crystal	space group	system	functional	remark	result
K2GeAs2	Ibam	point defect Ge_As	DD-RSH-CAM	-	ε(+1/0) − Ev 0.01 eV; Ec − ε(+1/0) 1.95 eV; ε(0/-1) − Ev 1.27 eV; Ec − ε(0/-1) 0.70 eV
RuRhCaO6	P-31c	-	DFT-r2SCAN	-	average on-site IFC (Ca) 80 N/m; average on-site IFC (Rh) 516 N/m; average on-site IFC (Ru) 495 N/m; average on-site IFC (O) 190 N/m
WIn6O12	R-3	point defect V_O, 18f site at (0.02, 0.18, 0.88)	r²SCAN with HSE06 band edges	further charges may be stable	number of unpaired electrons (q = +2) 0.00; number of unpaired electrons (q = +1) 1; number of unpaired electrons (q = 0) 0.00
Ga3InSc2N6	Pm	-	DFT-PBEsol	-	bulk modulus B0 209 GPa
GaNi12Ge3	P4/mmm	-	DFT-r2SCAN	-	calculated band-gap energy 0.0 eV
RbZr2(PO4)3	R-3c	-	DFT-r2SCAN	-	vib. free energy (50 K) 87 meV atom⁻¹; vib. free energy (100 K) 85 meV atom⁻¹; vib. free energy (200 K) 75 meV atom⁻¹; vib. free energy (298 K) 59 meV atom⁻¹; vib. free energy (600 K) -24 meV atom⁻¹; vib. free energy (1000 K) -184 meV atom⁻¹
Sc2GeSe4	Fd-3m	holes	r²SCAN + SOC	The undoped crystal's own electrons and holes change the coefficient by 10 μV/K or more up to 10¹⁸ per cm³ at 600 K and up to 10¹⁹ at 900 K, and the second set's often at heavier doping and lower temperature too. Those values hang on the gap, and on giving electrons and holes the same relaxation time. r2SCAN usually makes a gap too narrow. HSE06 gives these bands a gap of 1.19 eV	thermopower at 900 K for a doping level of 1e+18 cm⁻³ 223 μV K⁻¹; thermopower at 900 K for a doping level of 1e+19 cm⁻³ 467 μV K⁻¹; thermopower at 900 K for a doping level of 1e+20 cm⁻³ 341 μV K⁻¹; thermopower at 900 K for a doping level of 1e+21 cm⁻³ 147 μV K⁻¹
RhHgLi2F8	Cmmm	-	DFT-HSE06	-	calculated band-gap energy 2.0 eV
VFeMg14O16	P4/mmm	-	r²SCAN+U	-	effective mass of electrons along the crystallographic c axis 37 mₑ
LaScGe3	P63/mmc	-	DFT-r2SCAN	-	d ln M/d ln V -0.23; bulk modulus under hydrostatic loading 79.1 GPa
double perovskite InAgCs2F6	Fm-3m	-	r²SCAN + SOC	-	spin splitting ΔEVB 0.00 meV; valence-band linear Rashba/Dresselhaus spin-splitting coefficient 0.00 eV Å; conduction band spin-splitting energy 0.00 meV; linear spin-splitting coefficient of the conduction band 0.00 eV Å
bixbyite indium oxide	-	point defect V_In, crystallographic site 24d, x/a = 0.28, y/b = 0, z/c = 0.25	DFT-HSE06	further charges may be stable	ε(-1/-3) − Ev 2.12 eV; Ec − ε(-1/-3) 0.48 eV
Ti3AsN	Cmcm	-	DFT-r2SCAN	-	absorptive part of the interband relative permittivity at 0.5 eV 63; absorptive part of the interband relative permittivity at 0.75 eV 50; absorptive part of the interband relative permittivity at 1 eV 39; absorptive part of the interband relative permittivity at 1.25 eV 35; absorptive part of the interband relative permittivity at 1.5 eV 30; absorptive part of the interband relative permittivity at 2 eV 20
Bi3Zr(001) surface	I4/mcm	-	r²SCAN+D4	-	surface energy γ 0.3 J m⁻²
quadruple perovskite calcium copper ruthenate	-	-	DFT-r2SCAN	-	real dielectric function ε1(633 nm) 4.3
MnMg2AsO6	P1	300 K	r²SCAN+U	-	phonon frequency below which 50% of the heat is carried 100 1/cm; phonon frequency below which 90% of the heat is carried 211 1/cm